Simulation summary

MnPd₇ (space group R3̄m); DFT (LDA); density of states within about 0.4 eV of the Fermi level 1.297 states/eV per atom; largest spin moment on one atom 3.807 μB
2D heterostructure PtS₂/HfS₂; HSE06 with r2SCAN's spin-orbit shift; theoretical lower sheet's gap 2.007 eV; theoretical upper sheet's gap 2.621 eV
Ca₂Pt₂Al₃Sn (space group Cm); DFT-r2SCAN; formation energy -0.91 eV per atom
Sr₂CoSi₂O₇ (space group C2/c); r2SCAN+U; density 4.08 g/cm³; energy above competing phases 29 meV/atom